{"formula": "PbZnSeTe", "sg": "Cc, no. 9", "xc": "PET-OMAD-S (machine-learned potential)", "unit cell volume [Å³]": 451.7, "number of atoms in the cell": 16}
{"formula": "Ga4SnSb2Se", "sg": "I-4, no. 82", "xc": "r2SCAN+rVV10", "unit cell volume (Z = 2) [Å³]": 441.4}
{"formula": "RbMnH4", "sg": "C2/m, no. 12", "xc": "r²SCAN", "volume of the conventional unit cell [Å³]": 335.5, "number of formula units Z": 4, "volume per atom [Å³]": 13.98}
{"formula": "YSeF", "sg": "P-6m2", "xc": "rVV10", "unit cell volume [Å³]": 56.13, "number of formula units Z": 1, "volume per atom [Å³]": 18.71}